Calculated properties

PET-MAD-S 1.6 (machine-learned potential) predicts that Sc5GeTe4 (I4/m) has a volume of the conventional unit cell (20 atoms) of 493.5 Å³ and a volume per atom of 24.67 Å³.
DFT-PBE predicts that LaSCl (Pnma) has a volume of the conventional unit cell (12 atoms) of 290.8 Å³ and a volume per atom of 24.23 Å³.
DFT (LDA) gives C1 Pb1 Y3 (Pm3̄m, no. 221) a volume of the conventional unit cell (Z = 1) of 111.4 Å³.
DFT-PBE gives Ba1 Ge1 O6 Zr2 (Pmm2, no. 25) a volume of the conventional unit cell (10 atoms) of 149.2 Å³.
DFT-r2SCAN predicts that V2RuGe (Ama2) has a volume of the conventional unit cell of 212.3 Å³ and a number of formula units Z of 4.
r2SCAN+U predicts that Ba2 Mn4 O11 Y2 (Cmmm, no. 65) has a volume of the conventional unit cell of 467.8 Å³, a number of formula units Z of 2 and a volume per atom of 12.31 Å³.
optB88-vdW predicts that Mo (Im-3m) has a volume of the conventional unit cell (2 atoms) of 31.54 Å³.
DFT-PBE predicts that Al2 Eu1 Si2 (P3̄m1, no. 164) has a volume of the conventional unit cell (5 atoms) of 106.6 Å³.
vdW-DF3-opt1 gives C1 Ge2 Si4 Sn1 (Cm, no. 8) a volume of the conventional unit cell (16 atoms) of 312.3 Å³ and a volume per atom of 19.52 Å³.
r2SCANh gives In3 S6 Sc1 (I4₁/amd, no. 141) a volume of the conventional unit cell of 1886 Å³ and a number of atoms in the cell of 80.
MACE-MPA-0 (machine-learned potential) predicts that B1 Ga1 In2 N1 P3 (P1, no. 1) has a volume of the conventional unit cell (8 atoms) of 143.4 Å³ and a volume per atom of 17.93 Å³.
TPSS gives C1 Ca3 Te1 (Pm3̄m, no. 221) a volume of the conventional unit cell of 127.3 Å³ and a number of atoms in the cell of 5.
DFT-r2SCAN gives Be1 Si1 U1 (P6₃/mmc, no. 194) a volume of the conventional unit cell of 105.2 Å³, a number of atoms in the cell of 6 and a volume per atom of 17.54 Å³.
DFT (LDA) predicts that double perovskite Ba₂ScTaO₆ has a volume of the conventional unit cell (40 atoms) of 536.1 Å³ and a volume per atom of 13.40 Å³.
r2SCAN+rVV10 predicts that Hf1 Rb2 Ta1 Te6 (Fm3̄m, no. 225) has a volume of the conventional unit cell (40 atoms) of 1371 Å³.
DFT-PBEsol gives Al2 Cu2 Pd2 Ti1 Zr1 (P4̄m2, no. 115) a volume of the conventional unit cell of 118.7 Å³ and a number of formula units Z of 1.
DFT-r2SCAN predicts that C4 Ti3 Zr1 (Pmmm, no. 47) has a volume of the conventional unit cell of 87.36 Å³, a number of formula units Z of 1 and a volume per atom of 10.92 Å³.
DFT (LDA) gives Co2 Sc1 Si2 (I4/mmm, no. 139) a volume of the conventional unit cell of 129.6 Å³, a number of formula units Z of 2 and a volume per atom of 12.96 Å³.
SOGGA predicts that Ag1 Al3 Y4 (Pmmm, no. 47) has a volume of the conventional unit cell of 181.7 Å³ and a number of formula units Z of 1.
MACE-MPA-0 (machine-learned potential) predicts that Ga1 Sc1 Se6 Zn3 (R3m, no. 160) has a volume of the conventional unit cell (hexagonal axes) of 831.5 Å³, a number of atoms in the cell of 33 and a volume per atom of 25.20 Å³.
MS2 gives Ge2 Mn1 Na2 Se6 (I4/mcm, no. 140) a volume of the conventional unit cell of 1159 Å³ and a number of atoms in the cell of 44.
r2SCAN+rVV10 predicts that lanthanum tantalate (LaTaO₄) (Pbcm, no. 57) has a volume of the conventional unit cell of 329.3 Å³ and a number of formula units Z of 4.
DFT-PBEsol gives Mo1 N4 Ti3 (Cmmm, no. 65) a volume of the conventional unit cell of 150.6 Å³, a number of atoms in the cell of 16 and a volume per atom of 9.412 Å³.
DFT-PBEsol predicts that Hg3 I2 Te2 (I2₁3, no. 199) has a volume of the conventional unit cell of 988.1 Å³, a number of formula units Z of 4 and a volume per atom of 35.29 Å³.